Calculated properties

crystal; theory; conventional cell volume (Z = 3) [Å³]
delta-Sb2Te; HSE06+D3(BJ); 266.2